Calculated properties

Compound  Space group  Case  Method  Result
NiZnP4O12  C2/c, monoclinic  -  r2SCAN+U  bulk over shear modulus 1.73; longitudinal sound speed 6.06 km/s; transverse sound speed 3.46 km/s; mean sound speed 3.85 km/s; Debye temperature 505 K; minimum lattice thermal conductivity 1.4 W/(m K)
Hf3Nb2Sn3  P63/mcm  -  r2SCAN  nearest neighbours (Nb–Nb) 2.79 Å; nearest neighbours (Hf–Sn) 2.87 Å
CuK2RbCs2Sb2  R-3m, rhombohedral  Ba_Rb, 1 in 4  HSE06  calculated widest gap near the Fermi level 1.495 eV; calculated gap between filled and empty levels 0.000 eV
Al4Ni2CoIr  I4mm, tetragonal  -  LDA  formation energy -0.74 eV/atom